DFT results

B2 CaCd (Pm3̄m) was studied in MACE-MPA-0 (machine-learned potential), where its polycrystalline P-wave velocity equals 3.392 km/s, its polycrystalline shear wave velocity equals 2.003 km/s and its elastic-constant Debye temperature T_D equals 216.0 K.